With r²SCAN, we obtain for Be8Ni4Co (No. 166) (remark: the magnetic order is undecided) a net magnetic moment of 0.00 μB/formula unit.